1. tetragonal Ni3Rh2 [I4/mmm]: r2SCAN (ρλ)_max (worst transport axis) 9.43 ×10⁻¹⁶ Ω m², spin polarization P of the electric current 24 %
2. (121)-oriented orthorhombic CaMg5Zn2 surface [Immm]: r2SCAN E_surf 0.8 J/m^2
3. Nb2VTe4Se2 [P3m1]: r2SCAN+rVV10 partial DOS of Nb 4d states at EF per eV and Nb atom 0.68, partial DOS of V 3d states at EF per eV and V atom 0.82, partial DOS of Te 5s states at EF per eV and Te atom 0.007, partial DOS of Te 5p states at EF per eV and Te atom 0.18, partial DOS of Se 4p states at EF per eV and Se atom 0.16
4. Pnma Ni2Si(100)/P4/nmm BiOI(001) interface: r2SCAN+rVV10 (remark: this method failed a lab check: work of separation) work of separation 0.732 J/m^2
5. ZrSnS3 [Pnma], interstitial Zr, in the growth that favours it most: r2SCAN+rVV10 with HSE06 band edges (remark: further charges may be stable) defect formation energy at the valence band maximum (q = +4) -1.77 eV, defect formation energy at the valence band maximum (q = +3) -1.11 eV, defect formation energy at the valence band maximum (q = +2) -0.20 eV, defect formation energy at the valence band maximum (q = +1) 1.08 eV
6. monoclinic Sr2GaMoO6 [P21/c]: HSE06 calculated band gap Eg 1.5 eV
7. trigonal AlAsSiS [P3m1], (0001)-plane biaxial strain: +0.5%: HSE06+D3 mean atomic volume 23 Å³/atom
8. Pb4CdS4Te [I4/m], -0.5% uniaxial strain along [100]: PBEsol mean atomic volume 26 Å³/atom
9. monoclinic ordered BiSeI0.5Br0.5 [Pm], +2.4% uniaxial deformation along [001]: r2SCAN+D3(BJ) wavenumber of the lowest-lying optical phonon at the Brillouin zone centre (negative if imaginary) 37.58 cm⁻¹
10. P-3m1 Sb2Te(0001) contact on P63/mmc MoSe2(0001): r2SCAN+rVV10 with HSE06 band edges (remark: this method failed a lab check: a barrier's change between two metals on one substrate) ΦBn 0.429 eV, ΦBp 0.972 eV
11. hexagonal Pd2BiSb [P-6m2]: HSE06 calculated band gap Eg 0.0 eV
12. tetragonal Ca5AsS4 [I4/m]: G0W0 from r2SCAN Fermi-level band narrowing in r2SCAN-based single-shot GW 4 %, G0W0 occupied bandwidth (r2SCAN starting point) 4.07 eV, Fermi-level renormalisation factor Z from single-shot GW on r²SCAN 0.49
13. rhombohedral FeTc3O12 [R3c]: r2SCAN Fe-site Vzz -0.80 ×10²¹ V/m², asymmetry parameter of the electric field gradient at Fe 0.00, Tc-site Vzz -3.77 ×10²¹ V/m², asymmetry parameter of the electric field gradient at Tc 0.32, Tc quadrupolar coupling constant CQ (absolute value) 11.8 MHz, highest ν_NQR(Tc) 1.95 MHz
14. Sb in place of Si at the interface of ZrSi(001) on Si(111), 0.49×10¹⁴ per cm²: r2SCAN (remark: the contact is strongly strained; an idealized interface; this method failed its lab check) interfacial segregation energy (Si bulk reference) -0.98 eV, interface segregation energy with respect to a bulk-like site in ZrSi -1.59 eV
15. tetragonal BeCd2HgTe4 [I-42m]: GAM reciprocal of the direction-averaged inverse hole effective mass 0.132 m_e, Voigt–Reuss–Hill shear modulus 15.85 GPa, E_Hill 40.87 GPa, elastic stiffness coefficient c11 46.53 GPa, elastic stiffness coefficient c12 24.72 GPa, elastic stiffness coefficient c13 25.34 GPa
16. trigonal Cs7Ag3 [P-3m1], spin-orbit: if heavy: r2SCAN with the coupling to phonons (remark: relaxed again to a volume 9% larger than its try's) r2SCAN electronic specific heat coefficient γ, including any spin-orbit correction 21.06 mJ/(mol K²)
17. monoclinic Ti2Nb5Mo4 [C2/m]: r2SCAN real part ε1 of the complex permittivity for 633 nm light -5.1, imaginary relative permittivity (2nk) at 633 nm 27
18. tetragonal TiNb2As [I-4]: r2SCAN (remark: metallic, and in good metals electrons carry most of the heat) B/G 2.90, longitudinal wave velocity 5.82 km/s, transverse speed of sound 2.83 km/s, mean sound speed 3.18 km/s, TD 368 K, amorphous limit of the lattice thermal conductivity 0.97 W/m·K
19. Sc4Ni2RuIn [R-3m]: r2SCAN bare Drude plasma energy 3.73 eV, lowest bare plasma energy over all polarisations 3.56 eV, lowest-energy plasmon 13.15 eV, solar absorptivity of the opaque material 45 %, luminous transmittance of a 10 nm thick film 31 %, hyperbolic bandwidth 0.00 eV
20. ZrSiO4 [I41/amd], P on Si's site next to P on Si's site: r2SCAN (remark: some electrons of P_Si–P_Si(-4) may be the host's own; P_Si–P_Si(-4) may not be converged; some electrons of P_Si(-3) may be the host's own) binding energy of the complex for (P(Si)–P(Si))′′′′ from P(Si)′′′ + P(Si)′ (isolated defects minus complex) -0.01 eV
21. PtMn [P4/mmm], +2.25% uniaxial strain along [100], other dimensions held: PBEsol strain energy 7.139 meV/atom, σ (uniaxial, tension positive) 7.152 GPa
22. cubic ordered Mg0.75Hg0.25Se [P-43m]: r2SCAN+rVV10 upper limit of the phonon spectrum 329 cm⁻¹, maximum ωLO(Γ) 329 cm⁻¹, mean phonon frequency 170 cm⁻¹, Debye temperature from the mean lattice vibrational frequency 326 K, largest gap in the phonon spectrum 89 cm⁻¹, phonon zero-point energy EZP 31.6 meV/atom
23. orthorhombic Y2ZnSb [Amm2]: r2SCAN+rVV10 interband ε2 at 0.5 eV 49, interband ε2 at 0.75 eV 25, interband ε2 at 1 eV 14, interband ε2 at 1.25 eV 11, interband ε2 at 1.5 eV 7.8, interband ε2 at 2 eV 11
24. P6/mmm YSi2(11-20) on Pnma MoO3(100): r2SCAN+rVV10 minimum interfacial distance 1.67 Å, interface dipole Δ -2.57 eV